First-principles data

trigonal barium rhodium ruthenium oxide BaRhRuO6 (space group P312, #149) by r2SCAN -> magnetic moment 0.00 μB/formula unit
ferberite (ferrous tungstate) (space group P2/c, #13) by optB88-vdW (remark: in its own antiferromagnetic order) -> magnetic moment 0.00 μB/formula unit
orthorhombic copper tin telluride Cu2SnTe3 (space group Imm2, #44) by r2SCAN+rVV10 -> magnetic moment 0.00 μB/formula unit
hexagonal Ta-Ni-Be compound Ta2Ni3Be (space group P63/mmc, #194) by r2SCAN (remark: the magnetic order is undecided) -> magnetic moment 1.21 μB/formula unit
HgAuI3 (space group Cc) by r2SCAN+rVV10 -> magnetic moment 0.00 μB/formula unit
orthorhombic calcium tin selenide Ca3SnSe4 (space group Pmmm, #47) by r2SCAN+rVV10 -> magnetic moment 0.00 μB/formula unit
chalcopyrite copper iron disulfide by r2SCAN+rVV10 -> magnetic moment 0.00 μB/formula unit
tetragonal strontium hafnium ruthenium oxide Sr2HfRuO6 (space group I4/m, #87) by PBEsol -> magnetic moment 2.0 μB/formula unit